Simulation summary

Task: estimate the BEEF-vdW result for Mg5Y in C2/m.
Answer: conventional cell volume 295.8 Å³, number of atoms in the cell 12 and volume per atom 24.65 Å³

Q: What does revPBE give for Zr5C2N3 in C2/m?
A: The conventional cell volume is 253.7 Å³ and the number of formula units Z is 2.

Q: What does r2SCAN give for Ir3Zn2Si in Cmmm?
A: The conventional cell volume (Z = 4) is 317.5 Å³ and the volume per atom is 13.23 Å³.

Q: What does SevenNet-0 (machine-learned potential) give for CsRbNa4AsP in C2 (remark: doubtful: it relaxed to a cell whose proportions differ from the given one's by over 8%)?
A: The conventional cell volume (32 atoms) is 1068 Å³.

Q: What does PET-OMat-S (machine-learned potential) give for TiIn in P-6m2?
A: The conventional cell volume is 40.31 Å³ and the number of formula units Z is 1.

Task: estimate the r²SCAN+D3(BJ) result for ScCuP2Se6 in P-31c.
Answer: conventional cell volume (20 atoms) 460.8 Å³

Q: What does r²SCAN+rVV10 give for WOBr4 in I4?
A: The conventional cell volume (Z = 2) is 313.9 Å³ and the volume per atom is 26.16 Å³.

Q: What does r2SCAN give for Ba2Sr5Mg in Pbam?
A: The conventional cell volume (Z = 2) is 871.4 Å³.